formula, symmetry, functional, remark, total spin moment [μB per formula unit]
MoMg2O4, C2/c, BEEF-vdW, another spin order may be lower, 2.00
Zn2Sb3As, P41, r²SCAN, -, 0.00
BiSCl, P21/m, r²SCAN+rVV10, -, 0.00
TiCaCl6, P312, rev-vdW-DF2, -, 0.00
chalcopyrite-type BeSiP2, -, HSE06, -, 0.00
Cr2F5, C2/c, PBE, -, 0.00
RbLaRu2O6, P4/mmm, PBE, another spin order may be lower, 0.80
V2LiBr6, P312, r²SCAN+U, -, 5.00
Ba5Ag2Zn, I4/mcm, r²SCAN, -, 0.2
ErOCl, P4/nmm, LDA, another spin order may be lower, 3.0
Er3NiRhSi4, P-6, r²SCAN+rVV10, 4f moments left out, 0.00
VNi3O5, C2/m, r²SCAN+U, -, 0.00